Mo₅Nb₂Ti (space group I4/mmm) by PET-OMAD-S (machine-learned potential) -> shear modulus (Hill average) 58.33 GPa, Young's modulus (Hill average) 160.0 GPa, elastic constant C11 329.5 GPa, elastic constant C12 147.3 GPa, elastic constant C13 146.7 GPa, elastic constant C33 330.8 GPa
MnNb₃O₆ (space group P6₃22) by MACE-MPA-0 (machine-learned potential) -> shear modulus (Hill average) 51.65 GPa, Young's modulus (Hill average) 136.3 GPa, elastic constant C11 370.1 GPa, elastic constant C12 153.9 GPa, elastic constant C13 9.38 GPa, elastic constant C33 179.6 GPa
Ga₂Zn₂Y (space group I4/mmm) by PET-OMAD-S (machine-learned potential) -> shear modulus (Hill average) 36.75 GPa, Young's modulus (Hill average) 95.46 GPa, elastic constant C11 112.1 GPa, elastic constant C12 58.67 GPa, elastic constant C13 60.43 GPa, elastic constant C33 130.0 GPa
Sn₂CdSrP₄ (space group I4̄) by PET-OMat-S (machine-learned potential) -> shear modulus (Hill average) 10.53 GPa, Young's modulus (Hill average) 29.16 GPa, elastic constant C11 69.88 GPa, elastic constant C12 41.30 GPa, elastic constant C13 39.90 GPa, elastic constant C33 37.69 GPa
ordered HgS₀.₂₅Se₀.₅Te₀.₂₅ (space group R3m) by PBEsol -> shear modulus (Hill average) 13.91 GPa, Young's modulus (Hill average) 38.16 GPa, elastic constant C11 72.85 GPa, elastic constant C12 39.64 GPa, elastic constant C13 35.28 GPa, elastic constant C33 80.85 GPa
InMg₂ (space group Pmmn) by MACE-MPA-0 (machine-learned potential) -> shear modulus (Hill average) 14.58 GPa, Young's modulus (Hill average) 38.64 GPa, Poisson's ratio (Hill average) 0.325, longitudinal speed of sound in a polycrystal 3.804 km/s, transverse speed of sound in a polycrystal 1.936 km/s, elastic Debye temperature 226.3 K
GaNaSi (space group P4/nmm) by PET-OMAD-S (machine-learned potential) -> shear modulus (Hill average) 14.66 GPa, Young's modulus (Hill average) 38.74 GPa, elastic constant C11 55.38 GPa, elastic constant C12 42.97 GPa, elastic constant C13 20.57 GPa, elastic constant C33 52.46 GPa
InCd₂PN₄ (space group Pmn2₁) by PBEsol -> shear modulus (Hill average) 60.35 GPa, Young's modulus (Hill average) 159.8 GPa, highest zone-centre vibration of the computed cell 889.7 cm⁻¹, Poisson's ratio (Hill average) 0.324, longitudinal speed of sound in a polycrystal 5.894 km/s, transverse speed of sound in a polycrystal 3.006 km/s
In₇P₂As₃Sb₂ (space group Cm) by PET-OMat-S (machine-learned potential) -> shear modulus (Hill average) 24.30 GPa, Young's modulus (Hill average) 61.96 GPa, Poisson's ratio (Hill average) 0.275, Vickers hardness (empirical estimate) 3.670 GPa, longitudinal speed of sound in a polycrystal 3.885 km/s, transverse speed of sound in a polycrystal 2.166 km/s
Sc3Au2Zn2In2 (space group Cm) by SevenNet-0 (machine-learned potential) -> shear modulus (Hill average) 15.81 GPa, Young's modulus (Hill average) 44.48 GPa, Poisson's ratio (Hill average) 0.406, longitudinal speed of sound in a polycrystal 3.482 km/s, transverse speed of sound in a polycrystal 1.383 km/s, elastic Debye temperature 172.3 K
AgAcSO₆ (space group P312) by MACE-MPA-0 (machine-learned potential) -> shear modulus (Hill average) 26.81 GPa, Young's modulus (Hill average) 73.90 GPa, elastic constant C11 151.1 GPa, elastic constant C12 99.25 GPa, elastic constant C13 67.16 GPa, elastic constant C33 146.2 GPa
Al₂CaB₂O₇ (space group R32) by PBEsol -> shear modulus (Hill average) 34.45 GPa, Young's modulus (Hill average) 92.93 GPa, elastic constant C11 191.1 GPa, elastic constant C12 65.07 GPa, elastic constant C13 60.93 GPa
Rb2LaYO4 (space group P2/m) by CAM-B3LYP -> shear modulus (Hill average) 43.39 GPa, Young's modulus (Hill average) 110.0 GPa, highest zone-centre vibration of the computed cell 494.3 cm⁻¹, Poisson's ratio (Hill average) 0.268, longitudinal speed of sound in a polycrystal 5.140 km/s, transverse speed of sound in a polycrystal 2.896 km/s
ThOHCl (space group R3̄m) by SevenNet-0+D3(BJ) (machine-learned potential) -> shear modulus (Hill average) 21.35 GPa, Young's modulus (Hill average) 55.42 GPa, elastic constant C11 171.7 GPa, elastic constant C12 59.29 GPa, elastic constant C13 8.02 GPa, elastic constant C33 38.95 GPa
Sn3Pb2Si3 (space group P3m1) by PET-OMat-S (machine-learned potential) -> shear modulus (Hill average) 24.19 GPa, Young's modulus (Hill average) 60.83 GPa, elastic constant C11 76.16 GPa, elastic constant C12 28.93 GPa, elastic constant C13 19.70 GPa, elastic constant C33 87.47 GPa
NiPdCoFe₃ (space group P3m1) by PBEsol -> shear modulus (Hill average) 73.06 GPa, Young's modulus (Hill average) 196.0 GPa, elastic constant C11 352.2 GPa, elastic constant C12 149.7 GPa, elastic constant C13 119.1 GPa, elastic constant C33 372.0 GPa
AgSeO₃ (space group P2₁/m), lattice parameters set to AgTeO₃ values by SevenNet-0 (machine-learned potential) -> shear modulus (Hill average) 16.08 GPa, Young's modulus (Hill average) 41.40 GPa, Poisson's ratio (Hill average) 0.288, longitudinal speed of sound in a polycrystal 3.154 km/s, transverse speed of sound in a polycrystal 1.722 km/s, elastic Debye temperature 235.1 K
PtTi (space group P213) by r2SCAN -> shear modulus (Hill average) 7.08 GPa, Young's modulus (Hill average) 20.94 GPa, elastic constant C11 187.0 GPa, elastic constant C12 162.0 GPa, elastic constant C44 4.75 GPa, Poisson's ratio (Hill average) 0.479
SnZn2F6 (space group P-62m) by SevenNet-0 (machine-learned potential) -> shear modulus (Hill average) 20.14 GPa, Young's modulus (Hill average) 54.96 GPa, elastic constant C11 99.03 GPa, elastic constant C12 62.85 GPa, elastic constant C13 46.94 GPa, elastic constant C33 97.69 GPa
CuW₇ (space group C2/m) by SevenNet-0 (machine-learned potential) -> shear modulus (Hill average) 37.86 GPa, Young's modulus (Hill average) 108.9 GPa, Poisson's ratio (Hill average) 0.438, longitudinal speed of sound in a polycrystal 4.401 km/s, transverse speed of sound in a polycrystal 1.458 km/s, elastic Debye temperature 197.1 K
Y₂AsTe (space group R3m) by SevenNet-0 (machine-learned potential) -> shear modulus (Hill average) 26.75 GPa, Young's modulus (Hill average) 70.15 GPa, elastic constant C11 91.86 GPa, elastic constant C12 42.56 GPa, elastic constant C13 46.51 GPa, elastic constant C33 103.7 GPa
Cu₂AgAsTe₄ (space group I4̄2m) by MACE-MPA-0 (machine-learned potential) -> shear modulus (Hill average) 11.05 GPa, Young's modulus (Hill average) 30.43 GPa, elastic constant C11 54.63 GPa, elastic constant C12 38.50 GPa, elastic constant C13 34.92 GPa, elastic constant C33 47.25 GPa
InAl₂Y₆Cd₃ (space group Immm) by PET-OMat-S (machine-learned potential) -> shear modulus (Hill average) 29.84 GPa, Young's modulus (Hill average) 76.48 GPa, Poisson's ratio (Hill average) 0.282, longitudinal speed of sound in a polycrystal 4.165 km/s, transverse speed of sound in a polycrystal 2.296 km/s, elastic Debye temperature 259.1 K
AuPdVTa₅ (space group Pm), 2/2 superlattice by PET-OMat-S (machine-learned potential) -> shear modulus (Hill average) 63.62 GPa, Young's modulus (Hill average) 171.3 GPa, Poisson's ratio (Hill average) 0.346, longitudinal speed of sound in a polycrystal 4.213 km/s, transverse speed of sound in a polycrystal 2.044 km/s, elastic Debye temperature 265.1 K
CuFeO₃ (space group R3̄) by PBEsol -> shear modulus (Hill average) 36.02 GPa, Young's modulus (Hill average) 101.6 GPa, largest spin moment on one atom 1.742 μB, Poisson's ratio (Hill average) 0.411, longitudinal speed of sound in a polycrystal 6.259 km/s, transverse speed of sound in a polycrystal 2.438 km/s
Pb₂SnSe₃ (space group P3̄m1) by MACE-MPA-0 (machine-learned potential) -> shear modulus (Hill average) 21.02 GPa, Young's modulus (Hill average) 54.48 GPa, elastic constant C11 71.82 GPa, elastic constant C12 26.43 GPa, elastic constant C13 36.01 GPa, elastic constant C33 60.08 GPa
LaScCu2O4 (space group P-3m1) by PBEsol -> shear modulus (Hill average) 26.06 GPa, Young's modulus (Hill average) 72.88 GPa, elastic constant C11 152.4 GPa, elastic constant C12 78.76 GPa, elastic constant C13 98.35 GPa
RhRbTe₂ (space group R3̄m) by PET-MAD-S 1.6 (machine-learned potential) -> shear modulus (Hill average) 20.94 GPa, Young's modulus (Hill average) 53.53 GPa, elastic constant C11 82.50 GPa, elastic constant C12 22.37 GPa, elastic constant C13 27.30 GPa, elastic constant C33 50.92 GPa
Sr4PbTe4Se (space group Cm) by MACE-MPA-0 (machine-learned potential) -> shear modulus (Hill average) 22.11 GPa, Young's modulus (Hill average) 55.03 GPa, highest zone-centre vibration of the computed cell 125.6 cm⁻¹, energy of mixing from Sr4PbSe5 and Sr4PbTe5 in the I4/m structure 7.890 meV/atom, Poisson's ratio (Hill average) 0.244, longitudinal speed of sound in a polycrystal 3.520 km/s
SnCa₃Se₄ (space group Pm3̄m) by PET-MAD-S 1.6 (machine-learned potential) -> shear modulus (Hill average) 32.63 GPa, Young's modulus (Hill average) 81.41 GPa, highest zone-centre vibration of the computed cell 180.7 cm⁻¹, energy of mixing from SnSe and CaSe in the Fm-3m structure 3.357 meV/atom, Poisson's ratio (Hill average) 0.247, longitudinal speed of sound in a polycrystal 4.730 km/s
ZrSi₄C₂Ge₃ (space group Imm2) by MACE-MPA-0 (machine-learned potential) -> shear modulus (Hill average) 21.71 GPa, Young's modulus (Hill average) 59.76 GPa, Poisson's ratio (Hill average) 0.376, longitudinal speed of sound in a polycrystal 5.011 km/s, transverse speed of sound in a polycrystal 2.233 km/s, elastic Debye temperature 291.8 K
MgCdHg3Se5 (space group R3m) by PBEsol -> shear modulus (Hill average) 14.34 GPa, Young's modulus (Hill average) 39.30 GPa, elastic constant C11 75.86 GPa, elastic constant C12 41.79 GPa, elastic constant C13 35.41 GPa, elastic constant C33 76.23 GPa